Tl2AgCrI6 in R3
functional: r²SCAN+U+rVV10
minimum chromium–iodine bond distance d<sub>min</sub>: 2.72 Å
minimum silver–iodine bond distance d<sub>min</sub>: 2.75 Å
minimum thallium–silver bond distance d<sub>min</sub>: 3.05 Å
minimum thallium–iodine bond distance d<sub>min</sub>: 3.46 Å

Ti4NbN4 in P3m1
functional: DFT (r2SCAN)
net spin moment: 0.00 μB/atom

BaIn2PaBr8 in P2/m
functional: hybrid DFT (HSE06)
calculated lowest direct bandgap: 2.99 eV

orthorhombic Ge<sub>2</sub>Si<sub>11</sub> in Pnma, No. 62
functional: hybrid DFT (HSE06)
V/N: 20.7 Å^3/atom

rhombohedral AgZnInF<sub>6</sub> in R3, No. 146
functional: hybrid DFT (HSE06)
calculated lowest direct bandgap: 4.35 eV

trigonal MgAuP in P3m1, No. 156
functional: DFT (r2SCAN)
calculated band-gap energy (incl. SOC): 0.00 eV

Cs2K2TeO5 in P42/mnm
functional: DFT (r2SCAN)
electron effective mass: 0.52 m_e

alpha-quartz SiO2 in P3221, N on O's site next to interstitial Cu
functional: hybrid DFT (HSE06)
remark: the host may rearrange around N_O–Cu_i(-2); the host may rearrange around Cu_i(-1)
complex binding energy (positive means attraction) for n-type limit, E<sub>F</sub> = E<sub>c</sub>: 0.40 eV